DFT results

r2SCANh run on BaZnC2O6 in No. 11 finished: volume of the unit cell = 239.6 Å³, number of atoms in the cell = 20